crystal  symmetry  method  result
FrSb(PO4)2  P-3  r2SCAN  average volume of francium atoms by Bader partitioning 42.2 Å³; average volume of antimony atoms by Bader partitioning 8.4 Å³; average volume of phosphorus atoms by Bader partitioning 2.9 Å³; average volume of oxygen atoms by Bader partitioning 16.2 Å³
CsHgF5  Imma  r2SCAN  average volume of cesium atoms by Bader partitioning 35.8 Å³; average volume of mercury atoms by Bader partitioning 14.2 Å³; average volume of fluorine atoms by Bader partitioning 16.8 Å³
CuNaKF6  P312  r2SCAN  average volume of potassium atoms by Bader partitioning 20.5 Å³; average volume of sodium atoms by Bader partitioning 8.2 Å³; average volume of copper atoms by Bader partitioning 6.3 Å³; average volume of fluorine atoms by Bader partitioning 16.6 Å³
W2ScCuO8  P-1  r2SCAN  average volume of copper atoms by Bader partitioning 12.6 Å³; average volume of scandium atoms by Bader partitioning 8.7 Å³; average volume of tungsten atoms by Bader partitioning 9.1 Å³; average volume of oxygen atoms by Bader partitioning 12.9 Å³
TbVB4  Pbam  r2SCAN  average volume of terbium atoms by Bader partitioning 13.9 Å³; average volume of vanadium atoms by Bader partitioning 9.2 Å³; average volume of boron atoms by Bader partitioning 9.3 Å³
Ir2Zr4N  Fd-3m  r2SCAN  average volume of zirconium atoms by Bader partitioning 13.6 Å³; average volume of iridium atoms by Bader partitioning 26.5 Å³; average volume of nitrogen atoms by Bader partitioning 12.5 Å³
C3H5N13O2  C2/c  r2SCAN+rVV10  average volume of carbon atoms by Bader partitioning 6.0 Å³; average volume of hydrogen atoms by Bader partitioning 2.2 Å³; average volume of oxygen atoms by Bader partitioning 15.0 Å³; average volume of nitrogen atoms by Bader partitioning 12.5 Å³
CaNi2Ga3  P6/mmm  r2SCAN  average volume of calcium atoms by Bader partitioning 13.4 Å³; average volume of nickel atoms by Bader partitioning 14.9 Å³; average volume of gallium atoms by Bader partitioning 17.1 Å³
Ga3Cu2NiZr2Sc  Amm2  r2SCAN  average volume of scandium atoms by Bader partitioning 11.1 Å³; average volume of zirconium atoms by Bader partitioning 14.8 Å³; average volume of nickel atoms by Bader partitioning 15.4 Å³; average volume of copper atoms by Bader partitioning 18.2 Å³; average volume of gallium atoms by Bader partitioning 17.0 Å³
AgSiF5  C2/c  r2SCAN  average volume of silver atoms by Bader partitioning 20.2 Å³; average volume of silicon atoms by Bader partitioning 2.3 Å³; average volume of fluorine atoms by Bader partitioning 13.6 Å³
AlRbP2O7  P-1  r2SCAN  average volume of rubidium atoms by Bader partitioning 25.4 Å³; average volume of aluminum atoms by Bader partitioning 3.2 Å³; average volume of phosphorus atoms by Bader partitioning 2.7 Å³; average volume of oxygen atoms by Bader partitioning 15.2 Å³
CoCaP  C2/m  r2SCAN  average volume of calcium atoms by Bader partitioning 14.2 Å³; average volume of cobalt atoms by Bader partitioning 16.0 Å³; average volume of phosphorus atoms by Bader partitioning 24.8 Å³